DFT results

1. Cr7Ga (space group I4/mmm): PBEsol+DMFT electronic specific heat coefficient 15.512 mJ/(mol K²)
2. CdCo2P2 (space group I4/mmm), +0.75% biaxial strain in the (100) plane: PBEsol+DMFT electronic specific heat coefficient 12.895 mJ/(mol K²)
3. CaNi2AgZn2 (space group P-3m1), on the lattice of CaAu2AgZn2: PBEsol+DMFT electronic specific heat coefficient 10.482 mJ/(mol K²)
4. Ti2Nb2CoAl7 (space group Imm2): PBEsol+DMFT electronic specific heat coefficient 27.35 mJ/(mol K²)
5. TiIr2In (110) surface (space group P4/mmm), d_slab = 4.2 Å: PBEsol+DMFT electronic specific heat coefficient 6.160 mJ/(mol K²)
6. Ta2Cr (001) surface (space group I4/mmm), d_slab = 19.3 Å: PBEsol+DMFT electronic specific heat coefficient 8.022 mJ/(mol K²)
7. L12 TiPd3 (space group Pm-3m): PBEsol+DMFT electronic specific heat coefficient 3.992 mJ/(mol K²)
8. CoNi3Ag2 (space group P2/m), constrained to the CoNi3Cu2 lattice: PBEsol+DMFT electronic specific heat coefficient 86.58 mJ/(mol K²)
9. Nb2Te (space group P4/nmm), 2D sheet, 1 layer thick: PBEsol+DMFT electronic specific heat coefficient 9.822 mJ/(mol K²)
10. W4Ru2CoCu (space group Amm2): PBEsol+DMFT electronic specific heat coefficient 13.648 mJ/(mol K²)
11. TiMoPt2Al4 (space group Pmmm): PBEsol+DMFT electronic specific heat coefficient 17.928 mJ/(mol K²)
12. MoAu2Ag (space group P4/mmm): PBEsol+DMFT electronic specific heat coefficient 6.528 mJ/(mol K²)
13. Pd2Ni6N (space group Fm-3m): PBEsol+DMFT electronic specific heat coefficient 53.739 mJ/(mol K²)
14. Ni2GaS3 (space group Cc): PBEsol+DMFT electronic specific heat coefficient 21.630 mJ/(mol K²)
15. Cr2CoGe (space group P4/mmm): PBEsol+DMFT electronic specific heat coefficient 12.784 mJ/(mol K²)
16. Hf4ZrVN4 (space group Cm): PBEsol+DMFT electronic specific heat coefficient 15.75 mJ/(mol K²)